Calculated properties

monoclinic Ru2O5 in C2/c, substitutional S impurity at the O site (site 2 of 3), substituted fraction x = 1/20; r²SCAN; D(E) averaged from about 0.4 eV below to about 0.4 eV above EF 0.615 states/eV per atom
TiV3Mn4 in Fmmm; r²SCAN (remark: doubtful); D(E) averaged from about 0.4 eV below to about 0.4 eV above EF 0.404 states/eV per atom; spin polarization near the Fermi level -41.74 %; largest local magnetic moment (spin contribution) 1.302 μB